Computed values

1. CaAgZnGa2 in I-4m2: DFT-r2SCAN plasma frequency ωp 6.38 eV, √⟨v_F²⟩ 8.65 ×10⁵ m/s, bulk resistivity × electron mean free path 10.9 ×10⁻¹⁶ Ω m², plasma frequency along the direction where it is lowest 5.98 eV, max. plasma freq. 7.10 eV, ρ × λ (best axis) 9.88 ×10⁻¹⁶ Ω m²
2. CaLa2S4 in I-42d: DFT-r2SCAN max. EO coefficient rij 0.84 pm/V, (n³r)_max 14.4 pm/V, maximum electro-optic figure of merit n³r/ε (ε along the field) 0.70 pm/V
3. CeAu4Si2 (110) in Cmmm, outermost layer Au, subsurface Ce: DFT-r2SCAN work function 3.85 eV
4. F-43m CdS(110) on P-4m2 AlInP2(100) [zincblende (110)]: r²SCAN+rVV10 with HSE06 band edges (remark: not checked against measurements) valence band discontinuity ΔEv (positive if higher in CdS) -0.91 eV, conduction band discontinuity ΔEc (positive if higher in CdS) -0.99 eV
5. Mn8N in I4/mmm: DFT-r2SCAN maximum ρλ over the transport axes 15.7 ×10⁻¹⁶ Ω m², current spin polarisation P 19 %
6. R-3m TlBiS2(10-14) on Fm-3m PbS(100): r²SCAN+rVV10 with HSE06 band edges valence band discontinuity ΔEv (positive if higher in TlBiS2) -0.213 eV, conduction band discontinuity ΔEc (positive if higher in TlBiS2) -0.260 eV
7. CuAu3F8 in C2/m: r²SCAN+D3(BJ) cell volume per atom 14.2 Å³ per atom
8. Ga3Ge in P6_3/mmc: DFT-r2SCAN PDOS(EF) of gallium 4s orbitals per eV per atom of Ga 0.12, PDOS(EF) of gallium 4p orbitals per eV per atom of Ga 0.22, PDOS(EF) of germanium 4s orbitals per eV per atom of Ge 0.056, PDOS(EF) of germanium 4p orbitals per eV per atom of Ge 0.47